First-principles data

CHGNet 0.3.0 (machine-learned potential) predicts that GaInPAs [#160] has a cell volume (hexagonal axes) of 594.6 Å³, a number of formula units Z of 6 and a volume per atom of 24.78 Å³.
r²SCANh predicts that Ga₄CdON₄ [#160] has a cell volume (hexagonal axes) of 360.3 Å³, a number of atoms in the cell of 30 and a volume per atom of 12.01 Å³.
r²SCAN gives Al₄Si₂SeS [#1] a cell volume of 361.3 Å³, a number of formula units Z of 2 and a volume per atom of 22.58 Å³.
r²SCAN+rVV10 predicts that C22H24Te4 [P-1] has a cell volume (Z = 2) of 1129 Å³.
r²SCAN+U predicts that Rb2Tl2V2O7 [P-3m1] has a cell volume of 244.1 Å³ and a number of atoms in the cell of 13.
PBEsol gives Zn₂MgCd₃O₆ [#157] a cell volume (12 atoms) of 166.2 Å³.
r²SCAN gives Au₄CuTa [#123] a cell volume (Z = 1) of 98.88 Å³ and a volume per atom of 16.48 Å³.
HSE06 predicts that GaIn₂Te₂Se [#164] has a cell volume of 160.4 Å³ and a number of atoms in the cell of 6.
PBEsol gives TaSr₄SbN₂O₆ [#38] a cell volume (28 atoms) of 407.7 Å³.
r²SCAN gives OsW₃B₂ [#42] a cell volume of 287.3 Å³, a number of formula units Z of 4 and a volume per atom of 11.97 Å³.
r²SCAN gives InCa₂ [#63] (remark: doubtful: the cell's symmetry or starting geometry may have kept it from a lower structure) a cell volume of 396.4 Å³ and a number of atoms in the cell of 12.
PET-OMAD-S (machine-learned potential) predicts that LuSe [#194] has a cell volume (Z = 2) of 87.61 Å³ and a volume per atom of 21.90 Å³.